Simulation summary

With r2SCAN, we obtain for CsNa₂NpF₆ (#146) a cell volume (hexagonal axes, Z = 3) of 517.5 Å³.